formula  symmetry  case  theory  electronic specific-heat coefficient γ [mJ/(mol K²)]
monoclinic B3CrMo  C2/m  SL with (m, n) = (2, 2)  PBEsol+DMFT  11.965
hexagonal InPdTi  P-62m  (10-10)-oriented surface, 11.0 Å thick film  PBEsol+DMFT  10.677
tetragonal Hf2MoPd  P4/mmm  -  PBEsol+DMFT  6.780
orthorhombic Al2B2Co3  Cmmm  (100)-oriented surface, 4.4 Å thick film  PBEsol+DMFT  39.298
MnP-type vanadium(II) sulfide (VS)  -  +1.6% strain along the [100] axis, no transverse cell relaxation  PBEsol+DMFT  7.852
orthorhombic Co6HfSn3Zr2  Immm  -  PBEsol+DMFT  84.25
MoOBr2  C2/m  +1.2% biaxial strain in the (100) plane  PBEsol+DMFT  5.756
orthorhombic AgInPdPt  Pmmm  -  PBEsol+DMFT  2.160
orthorhombic ordered Zr0.5Ti0.5Si2  Pmma  -  PBEsol+DMFT  1.809
tetragonal NbPt2  I4/mmm  -  PBEsol+DMFT  3.828
tetragonal GeNbPd  I4/mmm  -  PBEsol+DMFT  3.594
trigonal MoSSe3V  P3m1  using the NbMoSSe3 cell parameters  PBEsol+DMFT  15.714
orthorhombic CN2V3W  Imm2  (010)-plane biaxial strain: -2.4%  PBEsol+DMFT  12.215
orthorhombic Hf2MoSi2Zr  Fmm2  -  PBEsol+DMFT  9.498
cubic CoPtZnZr  F-43m  using the ZrCoNiZn cell parameters  PBEsol+DMFT  15.368
tetragonal IrRh2Zn  I-4m2  -  PBEsol+DMFT  6.936
WC-type ruthenium monoboride (RuB)  -  -  PBEsol+DMFT  1.380
rhombohedral CoCuO3  R-3  -  PBEsol+DMFT  28.455
LuScTi4Co6  I4/mmm  -  PBEsol+DMFT  52.94
hexagonal LuNiPb  P6_3mc  -  PBEsol+DMFT  9.621
rhombohedral Ni3Te4  R-3m  -  PBEsol+DMFT  14.140
hexagonal CoLaZn  P-6m2  using the LaIrZn cell parameters  PBEsol+DMFT  13.599
hexagonal Hf6MnP2  P-62m  -  PBEsol+DMFT  32.130
rhombohedral Fe3GeZn2  R-3m  -  PBEsol+DMFT  101.40